First-principles data

Rh4Sc4Y3 (Immm)
functional: DFT (r2SCAN)
elastic constant (C11): 109 GPa
elastic constant (C12): 86.9 GPa
elastic constant (C13): 80.2 GPa
elastic constant (C22): 118 GPa
elastic constant (C23): 69.3 GPa
elastic constant (C33): 146 GPa